Calculations on VCuSi2 (P4/nmm) with r2SCAN yield a reflectance (450 nm) of 51 %, a reflectance (550 nm) of 53 %, a reflectance (633 nm) of 55 % and a reflectance (650 nm) of 55 %.
Calculations on Ba3Al2ThO8 (P2_1) with r2SCAN yield a formation energy of -3.4 eV per atom.
Calculations on HfSnPt2S8 (C2/m) with r²SCAN+rVV10 (remark: doubtful: the gap is so narrow that the bands may be crossed or inverted) yield a calculated band gap of 0.0 eV.
With r2SCAN, we obtain for ZrPd5As (P4/mmm) a shear modulus of 51.2 GPa, a Young's modulus of 139 GPa, a Poisson ratio of 0.36, a density of 10.1 g/cm³, a hydrostatic bulk modulus of 166 GPa and a universal anisotropy index of 0.43.